- LiCaCuS$_2$ in #156: r²SCAN modulus of rigidity 44 GPa, elastic modulus 109 GPa
- BaHfInP$_3$ in #63: r²SCAN modulus of rigidity 30 GPa, elastic modulus 77 GPa
- ordered CuIn$_{0.5}$Ga$_{0.5}$Te$_2$ in #82: r²SCAN modulus of rigidity 25 GPa, elastic modulus 64 GPa
- NdZn$_3$Pb in #107: r²SCAN modulus of rigidity 33 GPa, elastic modulus 84 GPa
- CdAlSbS in #9: r2SCAN+rVV10 modulus of rigidity 23 GPa, elastic modulus 61 GPa
- Sr$_2$RhCu$_2$ in #71: r²SCAN modulus of rigidity 23.5 GPa, elastic modulus 61.8 GPa, Poisson's ratio ν 0.31, density 6.10 g/cc, hydrostatic bulk modulus 53.6 GPa, universal anisotropy index (5G_V/G$_R$ + K$_V$/K$_R$ − 6) 1.1
- gamma-trizinc diphosphate in #14: r²SCAN modulus of rigidity 29.8 GPa, elastic modulus 79.6 GPa, Poisson's ratio ν 0.34, density 4.02 g/cc, hydrostatic bulk modulus 73.7 GPa, universal anisotropy index (5G_V/G$_R$ + K$_V$/K$_R$ − 6) 0.71; vs observed: Zn3(PO4)2 (monoclinic): density = 4 g/cm³ (288 K)
- Sc$_2$Hf$_3$Co$_2$ in #12: r²SCAN modulus of rigidity 49.3 GPa, elastic modulus 127 GPa, Poisson's ratio ν 0.29, density 9.15 g/cc, hydrostatic bulk modulus 98.7 GPa, universal anisotropy index (5G_V/G$_R$ + K$_V$/K$_R$ − 6) 0.08